DFT results

[DFT-r2SCAN] PtCaGeSi [Cmcm]: 400–700 nm absorption cross section per volume of a sphere in water in the small-particle limit = 20 μm²/μm³, 700–1350 nm absorption cross section per volume of a sphere in water in the small-particle limit = 9.1 μm²/μm³
[r2SCAN+U+rVV10] SrCo2Cl6 [C2/c]: distance to the convex hull = 89 meV/atom, crystallographic density Dx = 3.00 g/cm^3
[DFT-r2SCAN] MnTmSi [Pnma]: formation enthalpy = -0.68 eV atom⁻¹
[DFT-r2SCAN] Mn12Gd [Imm2]: 400–700 nm absorption cross section per volume of a sphere in water in the small-particle limit = 14 μm²/μm³, 700–1350 nm absorption cross section per volume of a sphere in water in the small-particle limit = 4.7 μm²/μm³
[DFT-r2SCAN] Ru6ZrY5 [Immm]: 11 component of the elastic stiffness tensor in Voigt notation = 200 GPa, 12 component of the elastic stiffness tensor in Voigt notation = 73.1 GPa, 13 component of the elastic stiffness tensor in Voigt notation = 114 GPa, 22 component of the elastic stiffness tensor in Voigt notation = 238 GPa, 23 component of the elastic stiffness tensor in Voigt notation = 74.0 GPa, 33 component of the elastic stiffness tensor in Voigt notation = 200 GPa
[DFT-r2SCAN] NbTi3C2P2 [P3m1]: ε1 at 633 nm = 5.5, imaginary part of the dielectric constant at a wavelength of 633 nm = 19
[DFT-r2SCAN] Cu2La5Ge [I4/mcm]: density of electronic states at εF = 0.99 per eV per atom
[PET-MAD-S 1.6 (machine-learned potential)] (010) Sn2PbCs2Te4 surface [C2/m], 8.8 Å thick film: surface energy γ = 0.24 J/m2